First-principles data

1. LaMnCoGe2 (#119): r2SCAN Fermi-level DOS projected onto La 5d orbitals (per eV per La atom) 0.31, Fermi-level DOS projected onto La 4f orbitals (per eV per La atom) 0.021, Fermi-level DOS projected onto Mn 3d orbitals (per eV per Mn atom) 0.14, Fermi-level DOS projected onto Co 3d orbitals (per eV per Co atom) 0.18, Fermi-level DOS projected onto Ge 4s orbitals (per eV per Ge atom) 0.003, Fermi-level DOS projected onto Ge 4p orbitals (per eV per Ge atom) 0.061
2. La3AlGe (Fmmm): r2SCAN Fermi-level DOS projected onto La 5d orbitals (per eV per La atom) 0.62, Fermi-level DOS projected onto La 4f orbitals (per eV per La atom) 0.089, Fermi-level DOS projected onto Al 3p orbitals (per eV per Al atom) 0.22, Fermi-level DOS projected onto Ge 4s orbitals (per eV per Ge atom) 0.014, Fermi-level DOS projected onto Ge 4p orbitals (per eV per Ge atom) 0.19
3. BaMgGaGe2 (#119): r2SCAN Fermi-level DOS projected onto Ba 5d orbitals (per eV per Ba atom) 0.35, Fermi-level DOS projected onto Ga 4s orbitals (per eV per Ga atom) 0.099, Fermi-level DOS projected onto Ga 4p orbitals (per eV per Ga atom) 0.25, Fermi-level DOS projected onto Ge 4s orbitals (per eV per Ge atom) 0.068, Fermi-level DOS projected onto Ge 4p orbitals (per eV per Ge atom) 0.52
4. Zr3RuIr2 (Cmmm): r2SCAN Fermi-level DOS projected onto Zr 4d orbitals (per eV per Zr atom) 0.66, Fermi-level DOS projected onto Ru 4d orbitals (per eV per Ru atom) 0.65, Fermi-level DOS projected onto Ir 5d orbitals (per eV per Ir atom) 0.48